formula; symmetry; theory; result
Ti6PdAu; Pm-3; r2SCAN meta-GGA; "mean Bader effective charge Q_B of Ti 0.81 e; mean Bader effective charge Q_B of Pd -2.34 e; mean Bader effective charge Q_B of Au -2.52 e"
AmTi2O6; C2/m; r2SCAN meta-GGA; "mean Bader effective charge Q_B of Am 2.45 e; mean Bader effective charge Q_B of Ti 2.35 e; mean Bader effective charge Q_B of O -1.19 e"
ZrTi5; C2/c; r2SCAN meta-GGA; mean Bader effective charge Q_B of Ti 0.08 e
TiCoAl; P63/mmc; r2SCAN meta-GGA; "mean Bader effective charge Q_B of Ti 1.19 e; mean Bader effective charge Q_B of Co -1.55 e; mean Bader effective charge Q_B of Al 0.36 e"
BaCaHfSnO6; F-43m; r2SCAN meta-GGA; "mean Bader effective charge Q_B of Ba 1.58 e; mean Bader effective charge Q_B of Ca 1.67 e; mean Bader effective charge Q_B of Hf 2.69 e; mean Bader effective charge Q_B of Sn 2.60 e; mean Bader effective charge Q_B of O -1.42 e"
C12H10CuN6S2; C2/c; r2SCAN+rVV10; "mean Bader effective charge Q_B of Cu 1.16 e; mean Bader effective charge Q_B of C 0.35 e; mean Bader effective charge Q_B of N -1.34 e; mean Bader effective charge Q_B of H 0.23 e; mean Bader effective charge Q_B of S 0.19 e"
C24H34N4O6; P-1; r2SCAN+rVV10; "mean Bader effective charge Q_B of C 0.39 e; mean Bader effective charge Q_B of H 0.10 e; mean Bader effective charge Q_B of O -1.25 e; mean Bader effective charge Q_B of N -1.35 e"
Ni3CoTe8; C2/m; r2SCAN+rVV10; "mean Bader effective charge Q_B of Ni 0.06 e; mean Bader effective charge Q_B of Co 0.12 e; mean Bader effective charge Q_B of Te -0.04 e"